MgSn3PbSe3Te2 in Cm | SevenNet-0 (machine-learned potential) | volume of the conventional unit cell: 584.2 Å³ | number of formula units Z: 2